| Compound | Space group | Method | Theoretical bandgap [eV] |
|---|---|---|---|
| Ca3In2P4 | Pnnm | r2SCAN+rVV10 | 1.10 |